Computed values

Q: What does MACE-MPA-0 (machine-learned potential) give for rhombohedral BAlP₂ [R3m]?
A: The conventional cell volume (hexagonal axes) is 192.7 Å³, the number of atoms in the cell is 12 and the volume per atom is 16.06 Å³.

Q: What does MACE-MPA-0 (machine-learned potential) give for Pb2TiSnO6 [Pmm2]?
A: The conventional cell volume is 137.3 Å³ and the number of formula units Z is 1.

Task: estimate the DFT (r2SCAN) result for cubic lutetium yttrium hydride (LuY₃H₆) [F-43m].
Answer: unit cell volume (80 atoms) 1092 Å³

Q: What does DFT (r2SCAN) give for Mn4Tl3As4 [I4/mmm]?
A: The unit-cell volume (22 atoms) is 515.2 Å³.

Task: estimate the DFT (r2SCAN) result for trigonal titanium beryllium carbide (Ti₄Be₂C₅) [P-3m1].
Answer: volume of the conventional unit cell (11 atoms) 101.5 Å³

Task: estimate the r2SCAN+D3(BJ) result for S [P21/c].
Answer: unit cell volume (36 atoms) 906.4 Å³

Task: estimate the SevenNet-l3i5+D3(BJ) (machine-learned potential) result for monoclinic GeSSe [P2₁/c].
Answer: unit cell volume 297.2 Å³, number of atoms in the cell 12 and volume per atom 24.77 Å³

Q: What does MACE-MPA-0 (machine-learned potential) give for rock-salt ZnS?
A: The unit cell volume is 132.1 Å³, the number of formula units Z is 4 and the volume per atom is 16.51 Å³.

Q: What does DFT (PBEsol) give for K5PtAgO2 [P4/mmm]?
A: The unit cell volume (9 atoms) is 257.3 Å³.

Task: estimate the r2SCAN+rVV10 result for NaY2TiO5Cl [P4/nmm].
Answer: unit cell volume (Z = 2) 277.6 Å³ and volume per atom 13.88 Å³

Task: estimate the SevenNet-l3i5 (machine-learned potential) result for tetragonal CuAgCs₂Br₅Cl [I4mm].
Answer: conventional cell volume 665.8 Å³ and number of formula units Z 2

Task: estimate the DFT (LDA) result for trigonal Hg₆SeTe₅ [P3m1].
Answer: unit cell volume 395.2 Å³, number of formula units Z 1 and volume per atom 32.94 Å³

Task: estimate the rMS-RPBEl result for monoclinic Al₃GaPSb₃ [Cm].
Answer: unit-cell volume 439.4 Å³ and number of formula units Z 2

Task: estimate the DFT (PBEsol) result for monoclinic Cu₂Ge₄Sb₅As [Cm].
Answer: unit cell volume 632.5 Å³ and number of formula units Z 2

Task: estimate the PET-OMAD-S (machine-learned potential) result for zinc-blende BP.
Answer: cell volume (Z = 4) 92.30 Å³

Task: estimate the PET-OMat-S (machine-learned potential) result for Rb2K2SrCa3Sb4 [Fmm2].
Answer: unit-cell volume 2013 Å³ and number of atoms in the cell 48

Q: What does DFT (r2SCAN) give for tetragonal Co₂Ni₂Pt intermetallic [I4/mmm]?
A: The volume of the conventional unit cell is 117.8 Å³ and the number of formula units Z is 2.

Q: What does SevenNet-l3i5 (machine-learned potential) give for tetragonal ordered Mg₀.₂₅Zn₀.₇₅Te [I-42m]?
A: The cell volume V (16 atoms) is 493.0 Å³ and the volume per atom is 30.81 Å³.

Task: estimate the DFT (r2SCAN) result for tetragonal dysprosium protactinium molybdenum oxide (DyPaMoO₆) [P4₂nm].
Answer: unit cell volume (Z = 2) 250.0 Å³ and volume per atom 13.89 Å³

Q: What does PET-MAD-S 1.6 (machine-learned potential) give for Cu4Zn2SiGeS4Te4 [Amm2]?
A: The unit cell volume is 715.2 Å³, the number of formula units Z is 2 and the volume per atom is 22.35 Å³.

Q: What does optB88-vdW+U give for monoclinic lithium cadmium aluminum sulfide (LiCdAlS₃) [Cm]?
A: The unit cell volume is 259.3 Å³ and the number of atoms in the cell is 12.

Q: What does r2SCAN+rVV10 give for orthorhombic thallium protactinium telluride (Tl₃PaTe₄) [Cmmm]?
A: The unit cell volume is 575.7 Å³ and the number of atoms in the cell is 16.

Task: estimate the vdW-DF result for tetragonal hafnium zirconium sulfide (HfZr₃S₈) [P-4m2].
Answer: volume of the unit cell 261.5 Å³, number of formula units Z 1 and volume per atom 21.79 Å³

Task: estimate the DFT (r2SCAN) result for tetragonal Ca₂LiBC₂ [P4/mbm].
Answer: cell volume V (12 atoms) 185.5 Å³

Q: What does MACE-MPA-0 (machine-learned potential) give for cubic RhNi₇ intermetallic [Fm-3m]?
A: The unit cell volume is 366.4 Å³ and the number of atoms in the cell is 32.

Q: What does r2SCAN+SOC give for orthorhombic W₄TaZrV₂Si₄ [Amm2]?
A: The unit cell volume is 356.0 Å³ and the number of formula units Z is 2.

Q: What does DFT (PBE) give for Pd [Fm-3m]?
A: The volume of the unit cell is 61.11 Å³, the number of atoms in the cell is 4 and the volume per atom is 15.28 Å³.

Q: What does r2SCAN+rVV10 give for UO2(O2) [I4/mmm]?
A: The unit cell volume (Z = 2) is 135.6 Å³.

Task: estimate the DFT (PBE) result for tetragonal BaPt₂Ag₂ intermetallic [I4/mmm].
Answer: volume of the conventional unit cell 230.0 Å³, number of formula units Z 2 and volume per atom 23.00 Å³

Task: estimate the DFT (LDA) result for NbCo2Zn [Fm-3m] (remark: doubtful).
Answer: volume of the unit cell (16 atoms) 193.4 Å³

Q: What does DFT (r2SCAN) give for rhombohedral yttrium indium oxide (Y₃InO₆) [R-3]?
A: The unit cell volume (hexagonal axes, 60 atoms) is 868.2 Å³.

Q: What does DFT (r2SCAN) give for monoclinic cesium zinc bromide (CsZnBr₃) [C2/m]?
A: The volume of the unit cell (20 atoms) is 726.0 Å³.